DFT results

MoGa$_4$Ca$_3$O$_{12}$ [Ia$\bar{3}$, no. 206]
functional: DFT-LDA
net magnetic moment μ: 0.00 μB/atom